Calculated properties

Hf2SiN [Immm] by DFT-HSE06 → lowest optical-branch frequency at the BZ center (negative for an imaginary mode) -39.51 1/cm